Simulation summary

| formula | symmetry | method | visible light transmittance of a film 10 nm thick [%] | Q<sub>LSP</sub> (−ε′/ε″) at 633 nm | reflectance at 633 nm [%] | ΔR between polarizations at 633 nm [points] | mean imaginary relative permittivity ε″ due to interband transitions in the 800–2500 nm range | average C<sub>abs</sub>/V of a small sphere in water (λ = 700–1350 nm) [μm² per μm³] |
|---|---|---|---|---|---|---|---|---|
| HfMnGe | Pnma | r²SCAN | 24 | 0.00 | 50 | 8 | 32.9 | 4.7 |